Computed values

TlH2SCl [Pmma, #51]
functional: r2SCAN+rVV10
electric field gradient V_zz at S: -19.0 ×10²¹ V/m²
η of the EFG at S: 0.70
S quadrupolar coupling magnitude: 31.8 MHz
highest nuclear quadrupole resonance frequency of sulfur: 17.2 MHz
electric field gradient V_zz at Cl: -1.68 ×10²¹ V/m²
η of the EFG at Cl: 0.46

RuIrF6 [P312]
functional: r2SCAN meta-GGA
electric field gradient V_zz at Ru: 17.7 ×10²¹ V/m²
η of the EFG at Ru: 0.00
Ru quadrupolar coupling magnitude: 196 MHz
highest nuclear quadrupole resonance frequency of ruthenium: 58.9 MHz
electric field gradient V_zz at F: 17.1 ×10²¹ V/m²
η of the EFG at F: 0.44